First-principles data

At the HISS+SOC level, Hf3Si3N8 (R-3m) shows a frequency of the lowest Γ-point optical mode (negative values denote imaginary frequencies) of 127.5 cm⁻¹. According to r²SCAN, Ni3Mg2Ge2 (Pmma) has a CIE 1976 lightness of 78, a CIE 1976 a* coordinate of 0.00, a colour coordinate b* of 9 and a metric chroma C*_ab of 9. At the r²SCAN level, Sr4ZnIr3O12 (P-1) shows a shortest Ir–O distance of 1.92 angstrom, a shortest Zn–O distance of 2.05 angstrom and a shortest Sr–O distance of 2.45 angstrom. At the HSE06 level, a defect pair of zirconium-site lanthanum and oxygen-site fluorine in zircon (ZrSiO4) (remark: F_O–La_Zr(-2) has rearranged away from the named sites; the host may rearrange around F_O–La_Zr(-2); the host may rearrange around F_O(-1)) shows a binding energy E_b (Fermi level at the host's own trapped electron's level, isolated defects minus complex) of 0.02 eV.